Simulation summary

1. LiAlSi (F-43m), (110) in-plane biaxial strain of +2%: LDA frequency of the lowest Γ-point optical mode (negative values denote imaginary frequencies) 344.3 cm^-1
2. Ba<sub>2</sub>FeNbO<sub>6</sub> (barium iron niobate) (P4/mmm): PET-OMat-S (machine-learned potential) frequency of the lowest Γ-point optical mode (negative values denote imaginary frequencies) -107.3 cm^-1